Simulation summary

Within r2SCAN+U, Mn3 Ni2 O8 (space group Pmn21) is found to have an other spins edge below the valence band top of 0.00 eV and an other spins edge above the conduction band bottom of 0.55 eV.
Within r2SCAN+rVV10, PdTe2(0001) on a MgO(100) substrate (remark: this method failed a lab check: work of separation) is found to have a work of separation of 0.373 J/m².
Within r2SCAN+rVV10 with HSE06 band edges, N on Se's site in Cd2ZnSe3 (space group Imm2) (site 2b at 0 0.5 0.72, in the growth that favours it most) (remark: further charges may be stable) is found to have a formation energy with Fermi level in mid gap of 2.51 eV.
Within DFT (r2SCAN), kesterite-type Ag2ZnGeS4 is found to have an energy above hull of 0.0 meV/atom, a cohesive energy of 3.35 eV/atom and a density of 4.66 g/cm³. In the lab, Ag2ZnGeS4 (tetragonal) shows a density of 4.6799 g/cm³ (calculated from X-ray lattice parameters).
Within anisotropic Eliashberg theory in r2SCAN, Cu1 Nb1 Si1 (space group P4/nmm) is found to have a superconducting temperature by anisotropic Eliashberg theory in r2SCAN, with any correction for spin-orbit coupling of 0.0 K.
C4 Li1 Ta4 (space group I4/m) was studied in isotropic Eliashberg theory in r2SCAN, where its superconducting temperature by isotropic Eliashberg theory in r2SCAN equals 1.0 K.
Within hybrid DFT (HSE06), F7 K3 Si1 (space group P4/mbm) is found to have an electronic permittivity of 1.90, a refractive index of 1.38, a birefringence of 0.007, a reflectance below the gap of 0.025 and an electronic polarisability of 8.83 Å³ per formula unit.
Ho5 Pd1 Sb2 (space group Pnma) was studied in r2SCAN+rVV10, where its net moment without 4f moments equals 0.91 μB per formula unit, its magnetisation without 4f moments equals 0.051 T and its spin polarisation at Fermi level percent without 4f moments equals 6.